Simulation summary

Calculations on tetragonal YRhP (space group I4₁md) with r²SCAN yield a spectral width of the hyperbolic regime of 0.00 eV and a mean ε2 over 800–2500 nm (interband only, no Drude term) of 27.